Calculated properties

We ran r2SCAN on orthorhombic AgCrGeS3 (Cmcm) and found that its bulk-to-shear modulus ratio is 2.15, its longitudinal speed of sound is 4.45 km s⁻¹, its transverse speed of sound is 2.38 km s⁻¹, its average sound speed v_avg is 2.66 km s⁻¹, its Debye temperature θD is 294 K and its minimum lattice thermal conductivity is 0.71 W/(m K).